Within r²SCAN, Cu₂Ga₂SeTe₃ (No. 42) is found to have a volume of the conventional unit cell of 828.4 Å³, a number of atoms in the cell of 32 and a volume per atom of 25.89 Å³.
RbLiSe (P4/nmm) was studied in PBEsol, where its volume of the conventional unit cell equals 155.0 Å³ and its number of atoms in the cell equals 6.
Within r²SCAN, Mn₃FeSb₄ (No. 164) is found to have a volume of the conventional unit cell of 168.5 Å³ and a number of formula units Z of 1.
LaAuZn2Ga (I-4m2) was studied in rMS-RPBEl, where its volume of the conventional unit cell (Z = 2) equals 201.2 Å³.